Calculated properties

compound & space group & case & theory & work function [eV] \\
\hline
(1 2 0)-oriented Au₄Pd₇Ce surface & P-1 & - & r2SCAN & 4.56 \\
Sr5Nb5O17 & Pnnm & (100) surface, ending in 3 O (out of 5 O) over 2 O (out of 5 O), O, Sr, Nb, Sr3Nb3O5, Nb, Sr, O and 5 O & r2SCAN & 3.56 \\
(10-10)-oriented MoZr₂B₆ surface & P6/mmm & 18.6 Å film & PBEsol & 4.23 \\
In₃Ir₂ & - & slab model of the (0001) surface, about 11 Å thick, with Zn for the outermost In & r2SCAN & 4.37 \\
Ba4Sr4Ca5 & I4/m & (100) surface, 14.8 Å film & r2SCAN & 2.34 \\
(1 0 0)-oriented ZnPd₂Mg₈ surface & C2/m & terminated by a half layer of Mg over Mg and Mg & r2SCAN & 3.38 \\
(0001)-oriented AlMn₃Y₂ surface & R-3m & - & r2SCAN & 3.12 \\
(1 0 0)-oriented In₂RbAs₂ surface & C2/m & - & r2SCAN+rVV10 & 3.54 \\
(1 0 -2)-oriented high-pressure monoclinic niobium trisulfide surface & - & - & r2SCAN+rVV10 & 4.69 \\
palladium monotelluride & - & slab model of the (11-20) surface, about 10 Å thick, with Ni for the outermost Pd & TM & 4.60 \\
La6As5Te & C2/m & (131) surface, ending in La6As5Te over La & r2SCAN+rVV10 & 3.19 \\
(1 2 0)-oriented Bi₆In₂Sr₅ surface & Pbam & terminated by SrBi over 2 Bi & r2SCAN+rVV10 & 4.00 \\
(1 1 0)-oriented SnCd₄S₅ surface & I4/mmm & 10.9 Å film & rev-vdW-DF2 & 4.72 \\
(1 0 1)-oriented Co₄Mn₃Si surface & I4/mmm & terminated by Co over Si & r2SCAN & 4.18 \\
(1 1 0)-oriented W₂TaTi surface & F-43m & 4.5 Å film & AM05 & 4.04 \\
(10-10)-oriented AlNiU surface & P-62m & terminated by U over Ni & r2SCAN & 2.91 \\
(1 0 1)-oriented AuNiBaP surface & P4/nmm & 7.3 Å film & PBEsol & 3.75 \\
(10-10)-oriented Ti₉O₂N₄ surface & P-3c1 & terminated by Ti₃N₂ over Ti₃N₂ & r2SCAN & 3.42 \\
La4In2O & I4/mmm & (100) surface, 12.2 Å film & r2SCAN & 2.69 \\
(0 0 1)-oriented V₅SiC₂ surface & I4/mcm & terminated by Si over 2 V & r2SCAN & 4.99 \\
NiPd2 & P-3m1 & (0001) surface & r2SCAN & 4.62 \\
(2 1 0)-oriented full-Heusler GaMnCo₂ surface & - & - & r2SCAN & 4.30 \\
(0 0 1)-oriented Ga₂Fe₃Mn₃ surface & Pmmm & terminated by MnGa over 2 Fe & r2SCAN & 4.50 \\
(1 1 1)-oriented TiCo₂Si surface & Fm-3m & terminated by a half layer of Ti over Co & r2SCAN & 3.09 \\
(0 1 0)-oriented Gd₄B₃C₄ surface & P2/m & terminated by Gd₂B₂C₂ over Gd₂BC₂ & r2SCAN & 3.48 \\
ScZrCoSi2 & C2/m & (010) surface, 7.7 Å film & PBEsol & 4.19 \\
(0 0 1)-oriented Ni₃Ca₂Ba₂C₅ surface & C2/m & terminated by Ba over C & r2SCAN & 1.28 \\
In₂AgAu₆ & - & slab model of the (100) surface, about 9 Å thick & r2SCAN & 4.48 \\
Ta2AuAl & I4/mmm & (101) surface, ending in half a plane of Ta over Al & r2SCAN & 3.89 \\
(11-20)-oriented InAg₆Sr₂ surface & P-3m1 & 12.3 Å film & PBEsol & 3.80 \\
Nb6RhPd & Pm-3 & (110) surface, ending in RhPd over 2 Nb & r2SCAN & 4.34 \\
(0 1 0)-oriented Ni₂BaGe surface & Pmmn & terminated by Ni over BaGe & r2SCAN & 3.24 \\